Calculated properties

1. Ca4GeS5 in I4: DFT (r2SCAN) 11 component of the elastic stiffness tensor in Voigt notation 124 GPa, 12 component of the elastic stiffness tensor in Voigt notation 29.5 GPa, 13 component of the elastic stiffness tensor in Voigt notation 19.9 GPa, 33 component of the elastic stiffness tensor in Voigt notation 128 GPa, 44 component of the elastic stiffness tensor in Voigt notation 26.6 GPa, 66 component of the elastic stiffness tensor in Voigt notation 40.2 GPa
2. Sc6PSe2S3 in C2/m: DFT (r2SCAN) 46 component of the elastic stiffness tensor in Voigt notation 21.5 GPa
3. RbNa2Au3As2 in #166: r2SCAN+rVV10 11 component of the elastic stiffness tensor in Voigt notation 54.2 GPa, 12 component of the elastic stiffness tensor in Voigt notation 27.6 GPa, 13 component of the elastic stiffness tensor in Voigt notation 25.0 GPa, 33 component of the elastic stiffness tensor in Voigt notation 61.8 GPa, 44 component of the elastic stiffness tensor in Voigt notation 22.8 GPa, 14 component of the elastic stiffness tensor in Voigt notation -5.2 GPa
4. CuTi2Se4 in #12: DFT (r2SCAN) 11 component of the elastic stiffness tensor in Voigt notation 109 GPa, 12 component of the elastic stiffness tensor in Voigt notation 47.1 GPa, 13 component of the elastic stiffness tensor in Voigt notation 40.3 GPa, 22 component of the elastic stiffness tensor in Voigt notation 131 GPa, 23 component of the elastic stiffness tensor in Voigt notation 31.3 GPa, 33 component of the elastic stiffness tensor in Voigt notation 122 GPa
5. Zr6CuZn in Pm-3: DFT (r2SCAN) 11 component of the elastic stiffness tensor in Voigt notation 188 GPa, 12 component of the elastic stiffness tensor in Voigt notation 59.5 GPa, 44 component of the elastic stiffness tensor in Voigt notation 35.1 GPa
6. CsMn(SCN)3 in #14: DFT (r2SCAN) 11 component of the elastic stiffness tensor in Voigt notation 35.6 GPa, 12 component of the elastic stiffness tensor in Voigt notation 7.7 GPa, 13 component of the elastic stiffness tensor in Voigt notation 7.9 GPa, 22 component of the elastic stiffness tensor in Voigt notation 17.2 GPa, 23 component of the elastic stiffness tensor in Voigt notation 7.6 GPa, 33 component of the elastic stiffness tensor in Voigt notation 28.6 GPa
7. Mg3Rh4B2 in #10: DFT (r2SCAN) 44 component of the elastic stiffness tensor in Voigt notation 62.3 GPa, 55 component of the elastic stiffness tensor in Voigt notation 83.6 GPa, 66 component of the elastic stiffness tensor in Voigt notation 61.6 GPa, 15 component of the elastic stiffness tensor in Voigt notation 19.5 GPa, 25 component of the elastic stiffness tensor in Voigt notation -2.6 GPa, 35 component of the elastic stiffness tensor in Voigt notation 5.1 GPa
8. Y6GaAs2 in #189: r2SCAN+rVV10 11 component of the elastic stiffness tensor in Voigt notation 123 GPa, 12 component of the elastic stiffness tensor in Voigt notation 51.5 GPa, 13 component of the elastic stiffness tensor in Voigt notation 43.8 GPa, 33 component of the elastic stiffness tensor in Voigt notation 100 GPa, 44 component of the elastic stiffness tensor in Voigt notation 48.7 GPa
9. C4H4MnN8O2 in #14: r2SCAN+rVV10 46 component of the elastic stiffness tensor in Voigt notation -4.8 GPa
10. lithium arsenide (Li3As) in #194: DFT (r2SCAN) 11 component of the elastic stiffness tensor in Voigt notation 93.5 GPa, 12 component of the elastic stiffness tensor in Voigt notation 19.1 GPa, 13 component of the elastic stiffness tensor in Voigt notation 2.6 GPa, 33 component of the elastic stiffness tensor in Voigt notation 96.5 GPa, 44 component of the elastic stiffness tensor in Voigt notation 22.9 GPa
11. Sc2Nb4Al3C3 in #15: DFT (r2SCAN) 46 component of the elastic stiffness tensor in Voigt notation -0.5 GPa
12. C4H6MnO6 in #19: r2SCAN+U+rVV10 44 component of the elastic stiffness tensor in Voigt notation 12.3 GPa, 55 component of the elastic stiffness tensor in Voigt notation 11.0 GPa, 66 component of the elastic stiffness tensor in Voigt notation 20.0 GPa